According to DFT (r2SCAN), calcium monoaluminate (P2₁) has a position of the strongest Raman peak of 514 cm⁻¹, a Raman peak area percent (strongest line) of 39, a Raman scattering efficiency of the most intense mode of 28 ×10⁻⁹ per cm per sr, a Raman scattering efficiency integrated over the whole spectrum of 73 ×10⁻⁹ per cm per sr and a ⟨ε∞⟩ of 2.77.